Computed values

Mg₄CsPAs₂ (P4/mmm, no. 123) | vdW-DF3-opt1 | conventional cell volume (Z = 1) 204.6 Å³